Computed values

Calculations on MgZnSe2 [Cm] with PBEsol yield an average linear thermal expansion coefficient at 300 K of 4.947 ppm/°C, an overall Grueneisen parameter (T = 300 K) of 0.515, a heat capacity at 300 K under constant pressure of 93.48 J/(mol K) and a 298.15 K entropy of 141.12 J/(mol K). Calculations on Co3NiSi8 [Pm-3m] with PBEsol yield an average linear thermal expansion coefficient at 300 K of 8.149 ppm/°C, an overall Grueneisen parameter (T = 300 K) of 1.655, a heat capacity at 300 K under constant pressure of 257.4 J/(mol K) and a 298.15 K entropy of 240.0 J/(mol K).